{"formula": "Ba3Al2Si2", "sg": "Immm", "xc": "DFT-r2SCAN", "intraband plasma frequency Ω_p [eV]": 2.1, "root-mean-square Fermi velocity [×10⁶ m/s]": 0.37, "Allen–Dynes logarithmically averaged phonon energy [meV]": 15, "root-mean-square phonon energy ħω_2 weighted by electron–phonon coupling [meV]": 19, "λ⟨(ħω)²⟩ [meV²]": 120, "median phonon energy weighted by α²F(ω)/ω [meV]": 18}
{"formula": "orthorhombic Sr-Pd-Pt compound Sr2PdPt2", "sg": "Immm", "xc": "DFT-r2SCAN", "plasma energy ħω_p along a [eV]": 3.8, "b-axis plasma energy [eV]": 3.4, "ω_p (E ∥ c) [eV]": 2.5}
{"formula": "tetragonal Co2Pd2AsP", "sg": "P4mm", "xc": "DFT-r2SCAN", "plasma energy ħω_p along a [eV]": 2.6, "ω_p (E ∥ c) [eV]": 2.5}
{"formula": "CrB-type ZrSi", "xc": "DFT-r2SCAN", "intraband plasma frequency Ω_p [eV]": 3.7, "root-mean-square Fermi velocity [×10⁶ m/s]": 0.61, "Allen–Dynes logarithmically averaged phonon energy [meV]": 25, "root-mean-square phonon energy ħω_2 weighted by electron–phonon coupling [meV]": 30, "λ⟨(ħω)²⟩ [meV²]": 150, "median phonon energy weighted by α²F(ω)/ω [meV]": 23}
{"formula": "tetragonal Sr-Ir-Pt-Al compound Sr2IrPt3Al4", "sg": "P-4m2", "xc": "DFT-r2SCAN", "intraband plasma frequency Ω_p [eV]": 4.0, "root-mean-square Fermi velocity [×10⁶ m/s]": 0.54, "density of states at the Fermi level for both spins [per eV per atom]": 0.41, "electron–phonon mass-enhancement parameter λ": 0.33, "λ_tr": 0.35, "median phonon energy weighted by α_tr²F(ω)/ω [meV]": 12}
{"formula": "A7 P", "xc": "DFT-r2SCAN", "plasma energy ħω_p along a [eV]": 3.4, "ω_p (E ∥ c) [eV]": 2.7}
{"formula": "tetragonal Pr-Cu-Al compound PrCu4Al8", "sg": "I4/mmm", "xc": "DFT-r2SCAN", "intraband plasma frequency Ω_p [eV]": 4.5, "root-mean-square Fermi velocity [×10⁶ m/s]": 0.71, "density of states at the Fermi level for both spins [per eV per atom]": 0.24, "electron–phonon mass-enhancement parameter λ": 0.25, "λ_tr": 0.25, "median phonon energy weighted by α_tr²F(ω)/ω [meV]": 21}
{"formula": "tetragonal Ti4CO", "sg": "I41md", "xc": "DFT-r2SCAN", "intraband plasma frequency Ω_p [eV]": 2.7, "root-mean-square Fermi velocity [×10⁶ m/s]": 0.31, "density of states at the Fermi level for both spins [per eV per atom]": 0.38, "electron–phonon mass-enhancement parameter λ": 0.26, "λ_tr": 0.29, "median phonon energy weighted by α_tr²F(ω)/ω [meV]": 31}
{"formula": "tetragonal hafnium tantalum nitride HfTaN", "sg": "P4/nmm", "xc": "DFT-r2SCAN", "intraband plasma frequency Ω_p [eV]": 5.1, "root-mean-square Fermi velocity [×10⁶ m/s]": 0.57, "density of states at the Fermi level for both spins [per eV per atom]": 0.43, "electron–phonon mass-enhancement parameter λ": 0.67, "λ_tr": 0.68, "median phonon energy weighted by α_tr²F(ω)/ω [meV]": 16}
{"formula": "B2 CaPd", "xc": "DFT-r2SCAN", "intraband plasma frequency Ω_p [eV]": 4.8, "root-mean-square Fermi velocity [×10⁶ m/s]": 0.76, "density of states at the Fermi level for both spins [per eV per atom]": 0.33, "electron–phonon mass-enhancement parameter λ": 0.14, "λ_tr": 0.15, "median phonon energy weighted by α_tr²F(ω)/ω [meV]": 7.8}
{"formula": "alpha-ThSi2-type LaSi2", "xc": "DFT-r2SCAN", "intraband plasma frequency Ω_p [eV]": 5.0, "root-mean-square Fermi velocity [×10⁶ m/s]": 0.68, "density of states at the Fermi level for both spins [per eV per atom]": 0.45, "electron–phonon mass-enhancement parameter λ": 0.53, "λ_tr": 0.52, "median phonon energy weighted by α_tr²F(ω)/ω [meV]": 22}
{"formula": "orthorhombic Sc-Ru-Rh-In compound ScRuRhIn", "sg": "Pmmm", "xc": "DFT-r2SCAN", "plasma energy ħω_p along a [eV]": 4.6, "b-axis plasma energy [eV]": 4.6, "ω_p (E ∥ c) [eV]": 4.8}